DFT results

[DFT (PBEsol)] TaTi3Mo4 (Pmmm, #47): softest optical mode frequency at q = 0 (negative if unstable) = 76.96 1/cm, electron-phonon coupling strength λ = 1.399, electron mean free path at 300 K = 2.087 nm
[r²SCAN+U+rVV10] K3MoCl6 (P21/c): E_hull = 0.0 meV atom⁻¹, density ρ = 2.62 g/cm^3
[DD-RSH-CAM] SrZn2F6 (P-31m): calculated band-gap energy = 11.70 eV
[r2SCAN meta-GGA] Zr8Co3Cu (C222), +1% biaxial strain in the (010) plane: DOS near E_F (about ±0.4 eV) = 1.135 states/eV per atom, E_strained − E_unstrained = 0.981 meV atom⁻¹, ⟨σ_∥⟩ (tension positive) = 0.950 GPa
[r²SCAN0] C3IN (P21/m, #11), pressure: 1.5 GPa: calculated direct gap E_g,dir = 4.987 eV
[r²SCAN shifted to the HSE06 gap] HgZrTeO6 (P-31c, #163): RI (long-wavelength limit) = 2.06, electronic dielectric constant = 4.24, n(589 nm) = 2.12, long-wavelength Δn = 0.094, 589 nm birefringence = 0.094, Abbe number (ν_d) = 23
[r²SCAN shifted to the HSE06 gap] CuCm2(SO4)2(TeO3)2 (P-1, #2): RI (long-wavelength limit) = 1.81, electronic dielectric constant = 3.26, n(589 nm) = 1.83, long-wavelength Δn = 0.082, 589 nm birefringence = 0.091, Abbe number (ν_d) = 53
[r2SCAN meta-GGA] Pb3HgSe2Te2 (R-3m, #166): V/N = 30.4 Å3/atom
[r²SCAN+rVV10] C5H3AgBrNO3S (C2/c, #15): hole effective mass along b = 5.8 m_0, hole eff. mass (11° from [10−1]) = 41 m_0
[HSE06 hybrid DFT] TlMn2SbCl8 (C2/m, #12): maximum absolute local magnetic moment on Mn (atomic-sphere integration) = 4.29 μB
[r2SCAN meta-GGA] CaHf(AsO4)2 (I-4m2, #119), at T = 300 K: ω at 50% κ_ph accumulation = 73 1/cm, ω at 90% κ_ph accumulation = 196 1/cm
[HSE06 with spin–orbit coupling] In0.5625Al0.4375As0.3125P0.6875/In0.625Ga0.375As on InP(001): conduction band offset of In0.625Ga0.375As with respect to In0.5625Al0.4375As0.3125P0.6875 = -0.804 eV, valence band offset of In0.5625Al0.4375As0.3125P0.6875 with respect to In0.625Ga0.375As = -0.461 eV, calculated energy gap of In0.5625Al0.4375As0.3125P0.6875 = 1.80 eV, calculated energy gap of In0.625Ga0.375As = 0.536 eV
[r²SCAN+rVV10 with HSE06 band edges] CaAl2Te4 (P4/nbm, #125), Mn_{Al} center, crystallographic site 2c, frac. coords. [0.75, 0.25, 0]: E_ZPL (electron capture, initial charge 0) = 1.40 eV, lattice relaxation energy for electron capture by the 0 charge state = 0.30 eV, average phonon energy for electron capture in charge state 0 = 18 meV, PL peak position for radiative electron capture by the 0 charge state = 1.11 eV
[r²SCAN+rVV10] La6BiP2Se3 (C2/m, #12): D(E_F) = 0.39 per eV per atom
[r2SCAN meta-GGA] 2H-tungsten disulfide, N_{S}–V_{W} pair (remark: N_S–v_W(-3) may not be converged): triple acceptor level (2−/3−) above E_v = 1.04 eV
[r2SCAN meta-GGA] LaIn3 (Pm-3m), no spin: G = 29.4 GPa, E-modulus = 74.9 GPa